formula, space group, method, result
AgPtO3, C2/m, DFT-r2SCAN, conventional cell volume (20 atoms) 295.8 Å³; volume per atom 14.79 Å³
ZnGeHfSnO6, R3, DFT-PBEsol, unit cell volume (hexagonal axes) 361.5 Å³; number of atoms in the cell 30
NaZr7Si7Te7, Fmmm, DFT-r2SCAN, unit cell volume 4426 Å³; number of formula units Z 8; volume per atom 25.15 Å³
MgZn4SeTe4, R3m, DFT (LDA), conventional cell volume (hexagonal axes) 801.8 Å³; number of formula units Z 3
TiTaB4, Pmma, DFT-r2SCAN, cell volume 105.7 Å³; number of atoms in the cell 12; volume per atom 8.810 Å³
TiNb2Ni9, Pmmn, DFT-r2SCAN, volume of the unit cell 284.4 Å³; number of formula units Z 2
orthorhombic GeSe, -, rev-vdW-DF2, unit cell volume (Z = 4) 187.6 Å³; volume per atom 23.46 Å³
CrRh4, I4/m, DFT-r2SCAN, volume of the unit cell 136.4 Å³; number of atoms in the cell 10
Co4GeSi, P4/mmm, AM05, volume of the conventional unit cell 73.41 Å³; number of atoms in the cell 6; volume per atom 12.24 Å³
KAu4In6, P-6m2, DFT-r2SCAN, unit-cell volume (11 atoms) 256.4 Å³
Fe5Al4Si, P4/mmm, DFT-r2SCAN, cell volume V 120.7 Å³; number of formula units Z 1
LiAlSn2P4, I-4, DFT-PBE, unit cell volume 375.6 Å³; number of atoms in the cell 16